phonons at Γ and the response to a field (r2SCAN+rVV10) gives Ga2Te5 (No. 36) a static permittivity, as AMSET was given it of 37.8 and a polar phonon's effective energy of 17 meV.

phonons at Γ and the response to a field (r2SCAN+rVV10) gives AgGaAl2Sb2Te2 (No. 115) (temperature: 900, bands: hse06, carriers: electrons, doping: 19) a static permittivity, as AMSET was given it of 11.4 and a polar phonon's effective energy of 27 meV.

phonons at Γ and the response to a field (r2SCAN) predicts that In6WO12 (No. 148) has a static permittivity, as AMSET was given it of 35.8 and a polar phonon's effective energy of 59 meV.

phonons at Γ and the response to a field (r2SCAN+rVV10) predicts that LaRhTeO6 (No. 163) has a static permittivity, as AMSET was given it of 13.4 and a polar phonon's effective energy of 45 meV.

phonons at Γ and the response to a field (r2SCAN+rVV10) gives K3SbSe4 (R3c) a static permittivity, as AMSET was given it of 7.4 and a polar phonon's effective energy of 18 meV.

phonons at Γ and the response to a field (r2SCAN+U) predicts that NaNiIO6 (P312) has a static permittivity, as AMSET was given it of 8.5 and a polar phonon's effective energy of 46 meV.